First-principles data

NaLuSeS (space group R3m) by r²SCAN => magnetic moment 0.00 μB/atom
monoclinic CuIn2S3I (space group Cm) by r²SCAN+rVV10 => magnetic moment 0.00 μB/atom
tetragonal platinum(II) oxide (space group P42/mmc) by r²SCAN+rVV10 => magnetic moment 0.00 μB/atom
cubic Rb2AuRhBr6 (rubidium gold rhodium bromide) (space group Fm-3m) by r²SCAN+rVV10 => magnetic moment 0.00 μB/atom
monoclinic Sn2P2BrCl (space group P21) by r²SCAN+rVV10 => magnetic moment 0.00 μB/atom
tetragonal BaMgTe2 (barium magnesium telluride) (space group I4/mcm) by r²SCAN+rVV10 => magnetic moment 0.00 μB/atom
Sn3Sb2 (space group R-3m) by rev-vdW-DF2 => magnetic moment 0.00 μB/atom
monoclinic Cr2GeAs (space group P21) by GGA-PBE => magnetic moment 0.66 μB/atom
rhombohedral TlYS2 (thallium yttrium sulfide) (space group R-3m) by r²SCAN => magnetic moment 0.00 μB/atom
CrAsTe3 (space group R3m) by r²SCAN+rVV10 => magnetic moment 0.00 μB/atom
hexagonal intermetallic Li2Rh4Bi3 (space group P63/mcm) by r²SCAN+rVV10 => magnetic moment 0.06 μB/atom
triclinic FeWCl6 (iron tungsten chloride) (space group P1) by r²SCAN+U+rVV10 => magnetic moment 0.00 μB/atom
hexagonal RbCaAs (rubidium calcium arsenide) (space group P63/mmc) by r²SCAN => magnetic moment 0.00 μB/atom
TlPrTe2 (space group R-3m) by r²SCAN+rVV10 (remark: 4f moments left out) => magnetic moment 0.00 μB/atom
trigonal Bi2CdO6 (bismuth cadmium oxide) (space group P-31m) by r²SCAN => magnetic moment 0.00 μB/atom
triclinic La2MnFeO6 (lanthanum manganese iron oxide) (space group P-1) by r²SCAN+U => magnetic moment 0.40 μB/atom
cubic intermetallic CePdCdIn (space group F-43m) by GGA-PBE => magnetic moment 0.00 μB/atom
cubic thallium monotelluride (space group Fm-3m) by r²SCAN+rVV10 => magnetic moment 0.00 μB/atom
cubic intermetallic ScTaOs2 (space group Fm-3m) by GGA-PBEsol => magnetic moment 0.00 μB/atom
monoclinic lead tellurite (space group P21/c) by r²SCAN+rVV10 => magnetic moment 0.00 μB/atom
cubic ordered Mg0.5Cd0.5 (space group Pm-3m) by r²SCAN+rVV10 => magnetic moment 0.00 μB/atom
NaNbB4 (space group P6/mmm) by GGA-PBE => magnetic moment 0.00 μB/atom
tetragonal SrNi2Sb2 (strontium nickel antimonide) (space group I4/mmm) by r²SCAN => magnetic moment 0.00 μB/atom
cubic K2NaP (potassium sodium phosphide) (space group F-43m) by r²SCAN+rVV10 => magnetic moment 0.00 μB/atom